Ga8SSe6Te (Cm, #8) | PBE+D3(BJ) | unit cell volume (32 atoms) 790.6 Å³ | volume per atom 24.71 Å³